* ordered Sr0.5Ca0.5O in P4/mmm, tetragonal: PBE (remark: doubtful: it includes the strain energy of another functional's geometry) E_mix (ref. SrO and CaO, both Fm-3m) 48.25 meV atom⁻¹